First-principles data

Within r2SCAN+rVV10, trigonal SnSiTe3 [P-31m] is found to have a volume of 31 Å³ per atom. Within r2SCAN meta-GGA, Nb9VO25 [I-4] is found to have a density of 4.49 g/cm³. Within r2SCAN meta-GGA, orthorhombic NbNaKOF5 [Pna2_1] is found to have a rms displacement along one axis at 0 K (K) of 0.063 Å, a rms displacement along one axis at 0 K (Na) of 0.065 Å, a rms displacement along one axis at 0 K (Nb) of 0.040 Å, a rms displacement along one axis at 0 K (O) of 0.072 Å and a rms displacement along one axis at 0 K (F) of 0.071 Å. Within r2SCAN meta-GGA, Co2MnSn [Fm-3m] (at 300 K) is found to have a median free path (heat carriers) of 27 nm, a median speed (heat carriers) of 2.5 km/s and a median lifetime (heat carriers) of 11 ps. Within r2SCAN meta-GGA, tetragonal Sn2Mg2Ca [I4/mmm] is found to have a mean Bader basin volume (Ca) of 17.3 Å³, a mean Bader basin volume (Mg) of 7.9 Å³ and a mean Bader basin volume (Sn) of 50.8 Å³. Within r2SCAN+rVV10 with HSE06 band edges, tetragonal MgF2(110) on cubic BeSe(110) is found to have a valence offset (film less substrate) of -5.58 eV and a conduction offset (film less substrate) of 0.71 eV. Within HSE06+D3(BJ), a sheet of NbSn2S6 [R-3] (1 layer) is found to have a computed band gap of 0.0 eV. orthorhombic Ru3Mo [Pmm2] was studied in r2SCAN meta-GGA, where its reflectance (450 nm) equals 69 %, its reflectance (550 nm) equals 66 %, its reflectance (633 nm) equals 66 % and its reflectance (650 nm) equals 66 %.